Calculated properties

Within r²SCAN+rVV10, C13H13N3O [Pc, No. 7] is found to have a distance to the next valence band of 0.00 eV.

AgSnSb [F-43m] was studied in vdW-DF2 (remark: without LO-TO splitting), where its top optical phonon equals 83 cm⁻¹.

The 121Sb Mössbauer parameters of CuNi6Sb [P-6m2, No. 187] was studied in r2SCAN, where its isomer shift against InSb (Sb) equals 3.20 mm/s, its quadrupole coupling (Sb) equals 0.78 mm/s, its field gradient Vzz (Sb) equals -1.77 ×10²¹ V/m² and its field gradient's asymmetry (Sb) equals 0.91.

Within PBEsol, Zn2Cd3Se2Te3 [Imm2, No. 44] is found to have a hole mass (harmonic mean over directions) of 0.150 m_e, a shear modulus (Hill average) of 17.43 GPa, a Young's modulus (Hill average) of 46.74 GPa, a Poisson's ratio (Hill average) of 0.341 and a longitudinal speed of sound in a polycrystal of 3.537 km/s.

Within PET-OMat-S (machine-learned potential), NbTaSe8 [P422, No. 89] is found to have a shear modulus (Hill average) of 33.42 GPa, a Young's modulus (Hill average) of 82.20 GPa, an elastic constant C11 of 101.6 GPa, an elastic constant C12 of 27.64 GPa, an elastic constant C13 of 17.20 GPa and an elastic constant C33 of 130.2 GPa.

Within r2SCAN, RhBa4O6 [R-3c, No. 167] is found to have a bulk modulus of 86 GPa.

Within SevenNet-l3i5 (machine-learned potential), YMg4Sr3 [P4/mmm, No. 123] is found to have a volume of 34.3 Å³ per atom.

Within r²SCAN + SOC, RbSb2O8P [C2/c, No. 15] is found to have a r2SCAN gap with the coupling of 3.21 eV.